Q: What does r²SCAN give for Nb5Si3 (I4/mcm) (under biaxial strain of -1.2% in the (110) plane)?
A: The εzz (z normal to the (110) plane) is 0.795 %.

Task: estimate the r²SCAN result for InIr3Ti2 (P4/mmm).
Answer: elastic stiffness C11 377 GPa, elastic stiffness C12 110 GPa, elastic stiffness C13 155 GPa, elastic stiffness C33 315 GPa, elastic stiffness C44 82.8 GPa and elastic stiffness C66 76.4 GPa

Task: estimate the HSE06 result for Pt6VTa (Cmmm) (under biaxial strain of +2.4% in the (001) plane).
Answer: density of electronic states g(E) within roughly 0.2 eV on either side of the Fermi level 0.423 states/eV per atom, degree of spin polarisation around EF 21.05 %, largest atomic spin magnetic moment 1.819 μ_B, strain energy 26.18 meV atom⁻¹ and average in-plane stress (σxx + σyy)/2 (tensile > 0) 10.96 GPa

Task: estimate the r2SCAN+rVV10 shifted to the HSE06 gap result for C6H16Ag2Br4N2 (P21/c).
Answer: n(589 nm) at 6° from the a axis 1.81, n (E ∥ b, λ = 589 nm) 1.84 and refractive index approximately perpendicular to (001) at a wavelength of 589 nm 1.84